Simulation summary

| formula | space group | method | result |
|---|---|---|---|
| Sc₄AgAl | C2/m | r²SCAN | 3d orbital population per Sc atom (occupied states) 1.9; Sc 3d-band center vs. E_F (occupied states) -1.17 eV; 4d orbital population per Ag atom (occupied states) 9.7; Ag 4d-band center vs. E_F (occupied states) -5.26 eV; 3p orbital population per Al atom (occupied states) 2.7; Al 3p-band center vs. E_F (occupied states) -2.14 eV |
| Sr2O(CN2) | R-3m | r²SCAN | Pugh ratio (K/G) 4.23; longitudinal elastic wave velocity (v_l) 5.10 km/s; transverse sound velocity 2.16 km/s; average elastic wave velocity v_m 2.44 km/s; θ_Debye 284 K; minimum lattice thermal conductivity 0.80 W/m·K |
| Na₃LiPb₃O₈ | R-3m | HSE06 | calculated lowest direct bandgap 2.15 eV; calculated fundamental gap including spin–orbit effects 2.16 eV; calculated lowest direct bandgap including spin-orbit interaction 2.16 eV |
| Sr₂Pb₄I₁₁Br | Pm | r²SCAN+rVV10 | mean atomic volume 42.7 A^3/atom |